Formula; Space group; Theory; Result
triclinic C11H12AgBrN2; P-1; r2SCAN+rVV10; "nearest-neighbour C–H distance 1.08 Å; nearest-neighbour C–N distance 1.35 Å; first-neighbor distance r(C–C) 1.36 Å; nearest-neighbour Ag–C distance 2.08 Å; nearest-neighbour Ag–Br distance 2.47 Å"
rhombohedral Ca2Pt3Cu; R-3m; r2SCAN meta-GGA; "nearest-neighbour Pt–Cu distance 2.62 Å; nearest-neighbour Ca–Pt distance 3.04 Å"
tetragonal K2PtBr4; P4/mmm; r2SCAN+rVV10; "nearest-neighbour Pt–Br distance 2.45 Å; nearest-neighbour K–Br distance 3.35 Å"
HfTiCoRh; F-43m; r2SCAN meta-GGA; "nearest-neighbour Hf–Co distance 2.72 Å; nearest-neighbour Hf–Rh distance 2.72 Å; nearest-neighbour Ti–Co distance 2.72 Å"
monoclinic NaCaZnScSi4O12; C2; r2SCAN meta-GGA; "nearest-neighbour Si–O distance 1.59 Å; nearest-neighbour Sc–O distance 2.03 Å; nearest-neighbour Zn–O distance 2.04 Å; nearest-neighbour Ca–O distance 2.34 Å; nearest-neighbour Na–O distance 2.39 Å"
triclinic CaMoO3; P-1; r2SCAN+U; "nearest-neighbour Mo–O distance 1.92 Å; nearest-neighbour Ca–O distance 2.30 Å"
orthorhombic CaZnGa4; Cmcm; r2SCAN meta-GGA; "nearest-neighbour Zn–Ga distance 2.57 Å; first-neighbor distance r(Ga–Ga) 2.60 Å; nearest-neighbour Ca–Ga distance 3.01 Å"
C8H7NO3; Pc; r2SCAN+rVV10; "nearest-neighbour H–O distance 1.01 Å; nearest-neighbour H–N distance 1.02 Å; nearest-neighbour C–H distance 1.08 Å; nearest-neighbour C–O distance 1.23 Å; nearest-neighbour C–N distance 1.34 Å; first-neighbor distance r(C–C) 1.38 Å"
cubic SrSeF6; Fm-3m; r2SCAN meta-GGA; "nearest-neighbour Se–F distance 1.94 Å; nearest-neighbour Sr–F distance 2.41 Å"
C12H14N2O10U; P-1; r2SCAN+rVV10; "nearest-neighbour H–O distance 0.97 Å; nearest-neighbour H–C distance 1.08 Å; nearest-neighbour C–O distance 1.25 Å; nearest-neighbour N–C distance 1.33 Å; first-neighbor distance r(C–C) 1.39 Å; nearest-neighbour U–O distance 1.77 Å"
orthorhombic CoMn2S4; Imma; r2SCAN meta-GGA; "nearest-neighbour Co–S distance 2.29 Å; nearest-neighbour Mn–S distance 2.36 Å"
monoclinic Sc6P5S; C2/m; r2SCAN meta-GGA; "nearest-neighbour Sc–P distance 2.62 Å; nearest-neighbour Sc–S distance 2.68 Å"
Li2CuPtO4; P2/m; r2SCAN meta-GGA; "nearest-neighbour Cu–O distance 1.97 Å; nearest-neighbour Pt–O distance 2.03 Å; nearest-neighbour Li–O distance 2.08 Å"
triclinic C17H15IO2S; P-1; r2SCAN+rVV10; "nearest-neighbour C–H distance 1.08 Å; nearest-neighbour C–O distance 1.37 Å; first-neighbor distance r(C–C) 1.38 Å; nearest-neighbour O–S distance 1.50 Å; nearest-neighbour C–I distance 2.11 Å"
rhombohedral TlSrSeCl; R3m; r2SCAN+rVV10; "nearest-neighbour Sr–Cl distance 2.94 Å; nearest-neighbour Sr–Se distance 3.05 Å; nearest-neighbour Tl–Se distance 3.10 Å"
cubic Lu5Mg24; I-43m; r2SCAN meta-GGA; "first-neighbor distance r(Mg–Mg) 2.84 Å; nearest-neighbour Lu–Mg distance 3.19 Å"
monoclinic Ca4InGe4; C2/c; r2SCAN meta-GGA; "first-neighbor distance r(Ge–Ge) 2.51 Å; nearest-neighbour In–Ge distance 2.82 Å; nearest-neighbour Ca–Ge distance 3.08 Å"
tetragonal MnNi2CuN; P4/mmm; r2SCAN meta-GGA; "nearest-neighbour Ni–N distance 1.87 Å; nearest-neighbour Mn–N distance 1.91 Å; nearest-neighbour Mn–Cu distance 2.65 Å"
monoclinic La2CoPN; P21/m; r2SCAN meta-GGA; "nearest-neighbour Co–N distance 1.87 Å; nearest-neighbour Co–P distance 2.28 Å; nearest-neighbour La–N distance 2.39 Å"
tetragonal BaPrMn2O5; P4/mmm; r2SCAN+U; "nearest-neighbour Mn–O distance 2.01 Å; nearest-neighbour Pr–O distance 2.51 Å; nearest-neighbour Ba–O distance 2.82 Å"
tetragonal Cs2Rb4Au2O; I4/mmm; r2SCAN meta-GGA; "nearest-neighbour Rb–O distance 2.67 Å; nearest-neighbour Cs–O distance 2.76 Å; nearest-neighbour Cs–Au distance 4.00 Å"
tetragonal CaCuNiF6; P42nm; r2SCAN+U; "nearest-neighbour Cu–F distance 1.93 Å; nearest-neighbour Ni–F distance 1.97 Å; nearest-neighbour Ca–F distance 2.17 Å"
Ra2PrNbO6; C2/m; r2SCAN meta-GGA; "nearest-neighbour Nb–O distance 2.01 Å; nearest-neighbour Pr–O distance 2.38 Å; nearest-neighbour Ra–O distance 2.88 Å"
tetragonal Ta5VRu4; P4/mmm; r2SCAN meta-GGA; "nearest-neighbour Ta–Ru distance 2.67 Å; nearest-neighbour Ta–V distance 2.68 Å"